[r2SCAN] HgPt₅P (space group P4/mmm) (remark: metallic, and in good metals electrons carry most of the heat): electronic contribution to the thermal conductivity (WF law, PBEsol with SOC, 300 K) = 34 W/(m·K), B/G ratio = 3.82, P-wave velocity V_P = 4.04 km s⁻¹, transverse acoustic velocity = 1.78 km s⁻¹, average sound velocity = 2.01 km s⁻¹, T_D = 238 K, minimum phonon thermal conductivity = 0.67 W/(m·K)
[r2SCAN+rVV10] monoclinic Cr₃Te₄ (remark: metallic, and in good metals electrons carry most of the heat): PBEsol Wiedemann-Franz electronic thermal conductivity κ_el at 300 K = 13 W/(m·K), B/G ratio = 1.85, P-wave velocity V_P = 3.89 km s⁻¹, transverse acoustic velocity = 2.18 km s⁻¹, average sound velocity = 2.43 km s⁻¹, T_D = 249 K, minimum phonon thermal conductivity = 0.54 W/(m·K)
[r2SCAN] rock-salt zirconium nitride, for T = 300 K (remark: metallic, and in good metals electrons carry most of the heat; the lattice part leaves out scattering by electrons, so may be too high): electronic thermal conductivity LσT at 300 K (Wiedemann–Franz) = 51 W/(m·K), κ_L = 100 W/(m·K), phonon thermal conductivity of the isotopically pure crystal = 200 W/(m·K), κ_ph with boundary scattering for 100 nm grains = 34 W/(m·K), thermal diffusivity of the lattice = 37 mm²/s, constant-volume heat capacity = 2.74 MJ/(m³ K), heat-capacity-weighted anharmonic phonon linewidth as a percentage of frequency = 0.13 [experiment: thermal conductivity = 20.9 W/(m K) (rock salt)]
[r2SCAN] CsCl-type CdLu (remark: metallic, and in good metals electrons carry most of the heat): electronic thermal conductivity LσT at 300 K (Wiedemann–Franz) = 47 W/(m·K), B/G ratio = 2.02, P-wave velocity V_P = 3.40 km s⁻¹, transverse acoustic velocity = 1.85 km s⁻¹, average sound velocity = 2.07 km s⁻¹, T_D = 213 K, minimum phonon thermal conductivity = 0.47 W/(m·K)
[r2SCAN] CaNiRuB2 (space group I-4m2) (remark: metallic, and in good metals electrons carry most of the heat): electronic thermal conductivity LσT at 300 K (Wiedemann–Franz) = 16 W/(m·K), B/G ratio = 1.38, P-wave velocity V_P = 6.01 km s⁻¹, transverse acoustic velocity = 3.65 km s⁻¹, average sound velocity = 4.03 km s⁻¹, T_D = 502 K, minimum phonon thermal conductivity = 1.3 W/(m·K)
[r2SCAN] Pd₂Zr₃Hf (space group P4mm) (remark: metallic, and in good metals electrons carry most of the heat): electronic thermal conductivity LσT at 300 K (Wiedemann–Franz) = 34 W/(m·K), B/G ratio = 2.54, P-wave velocity V_P = 4.68 km s⁻¹, transverse acoustic velocity = 2.37 km s⁻¹, average sound velocity = 2.66 km s⁻¹, T_D = 293 K, minimum phonon thermal conductivity = 0.72 W/(m·K)
[r2SCAN] SrZrPd2 (space group P4/mmm) (remark: metallic, and in good metals electrons carry most of the heat): PBEsol Wiedemann-Franz electronic thermal conductivity κ_el at 300 K = 39 W/(m·K), B/G ratio = 2.55, P-wave velocity V_P = 4.02 km s⁻¹, transverse acoustic velocity = 2.04 km s⁻¹, average sound velocity = 2.29 km s⁻¹, T_D = 243 K, minimum phonon thermal conductivity = 0.57 W/(m·K)
[r2SCAN] AlRh₂Mg (space group P4/mmm) (remark: metallic, and in good metals electrons carry most of the heat): electronic thermal conductivity LσT at 300 K (Wiedemann–Franz) = 240 W/(m·K), B/G ratio = 1.70, P-wave velocity V_P = 6.15 km s⁻¹, transverse acoustic velocity = 3.53 km s⁻¹, average sound velocity = 3.92 km s⁻¹, T_D = 486 K, minimum phonon thermal conductivity = 1.3 W/(m·K)
[r2SCAN] AlIn₂ (space group I4/mcm) (remark: metallic, and in good metals electrons carry most of the heat): PBEsol Wiedemann-Franz electronic thermal conductivity κ_el at 300 K = 76 W/(m·K), B/G ratio = 5.81, P-wave velocity V_P = 3.19 km s⁻¹, transverse acoustic velocity = 1.19 km s⁻¹, average sound velocity = 1.35 km s⁻¹, T_D = 141 K, minimum phonon thermal conductivity = 0.38 W/(m·K)
[r2SCAN] CuTi₂ (space group I4/mmm), for T = 300 K (remark: metallic, and in good metals electrons carry most of the heat; the lattice part leaves out scattering by electrons, so may be too high): electronic thermal conductivity LσT at 300 K (Wiedemann–Franz) = 28 W/(m·K), κ_L = 7.9 W/(m·K), phonon thermal conductivity of the isotopically pure crystal = 8.0 W/(m·K), κ_ph with boundary scattering for 100 nm grains = 6.0 W/(m·K), thermal diffusivity of the lattice = 3.1 mm²/s, constant-volume heat capacity = 2.52 MJ/(m³ K), heat-capacity-weighted anharmonic phonon linewidth as a percentage of frequency = 2.1
[r2SCAN+rVV10] SrCu (space group R-3m) (remark: metallic, and in good metals electrons carry most of the heat): r²SCAN Wiedemann-Franz electronic thermal conductivity κ_el at 300 K = 66 W/(m·K), B/G ratio = 2.25, P-wave velocity V_P = 3.19 km s⁻¹, transverse acoustic velocity = 1.69 km s⁻¹, average sound velocity = 1.88 km s⁻¹, T_D = 179 K, minimum phonon thermal conductivity = 0.37 W/(m·K)
[r2SCAN] Ca2Cu3 (space group Immm) (remark: metallic, and in good metals electrons carry most of the heat): electronic thermal conductivity LσT at 300 K (Wiedemann–Franz) = 55 W/(m·K), B/G ratio = 2.44, P-wave velocity V_P = 4.34 km s⁻¹, transverse acoustic velocity = 2.23 km s⁻¹, average sound velocity = 2.50 km s⁻¹, T_D = 275 K, minimum phonon thermal conductivity = 0.67 W/(m·K)
[r2SCAN] LaYPd2 (space group Amm2) (remark: metallic, and in good metals electrons carry most of the heat): electronic thermal conductivity LσT at 300 K (Wiedemann–Franz) = 32 W/(m·K), B/G ratio = 3.23, P-wave velocity V_P = 3.82 km s⁻¹, transverse acoustic velocity = 1.79 km s⁻¹, average sound velocity = 2.01 km s⁻¹, T_D = 208 K, minimum phonon thermal conductivity = 0.49 W/(m·K)
[r2SCAN] Al₄Ru₃Ni (space group Pmmm) (remark: metallic, and in good metals electrons carry most of the heat): electronic thermal conductivity LσT at 300 K (Wiedemann–Franz) = 79 W/(m·K), B/G ratio = 1.73, P-wave velocity V_P = 7.00 km s⁻¹, transverse acoustic velocity = 4.00 km s⁻¹, average sound velocity = 4.45 km s⁻¹, T_D = 564 K, minimum phonon thermal conductivity = 1.5 W/(m·K)
[r2SCAN] PrRu2Si2 (space group I4/mmm) (remark: metallic, and in good metals electrons carry most of the heat): electronic thermal conductivity LσT at 300 K (Wiedemann–Franz) = 51 W/(m·K), B/G ratio = 1.58, P-wave velocity V_P = 5.76 km s⁻¹, transverse acoustic velocity = 3.38 km s⁻¹, average sound velocity = 3.74 km s⁻¹, T_D = 429 K, minimum phonon thermal conductivity = 1.0 W/(m·K)